First-principles data

SrBiMn2O6 (strontium bismuth manganese oxide) [Cm] | r²SCAN+U | calculated band gap 0.00 eV
UGeMoO6 [P4_2nm] | HSE | calculated band gap 1.89 eV
Lu4Sn3O12 (lutetium tin oxide) [P-1] | HSE | calculated band gap 4.38 eV
MgV5O12 [P1] | HSE | calculated band gap 2.07 eV
C6H7IO3 [P2_1] | r²SCAN+rVV10 | calculated band gap 2.78 eV
Nb2CrMn intermetallic [Fm-3m], -1% [001] uniaxial strain | r²SCAN | calculated band gap 0.00 eV
CsCuCdS2 (cesium copper cadmium sulfide) [Cmme] | HSE | calculated band gap 3.11 eV
Li4Ca3Si2N6 [C2/m] | GW (G₀W₀@r²SCAN) | calculated band gap 4.30 eV
Cr3CAs [Cmcm], (110)-oriented surface, 5.6 Å thick film | HSE (remark: not the ground state) | calculated band gap 0.00 eV
ordered Mg0.75Hg0.25Te [P-43m], at 2 GPa | GGA-PBEsol | calculated band gap 1.25 eV
Ba2AtBrF2 [P4mm] | r²SCAN+rVV10 | calculated band gap 4.48 eV
Cr(OH)F [P2_12_12_1] | HSE | calculated band gap 3.71 eV
PbSn2SSe2 [I4/mmm], (110)-oriented surface, 5.9 Å thick film | HSE | calculated band gap 1.35 eV
TiSn2 intermetallic [P4/mmm] | r²SCAN | calculated band gap 0.00 eV
PmPuO4 (promethium plutonium oxide) [R-3m] | HSE (remark: 4f levels left out) | calculated band gap 2.57 eV
Dy(CN2)F [Cmcm] | HSE (remark: 4f levels left out) | calculated band gap 4.06 eV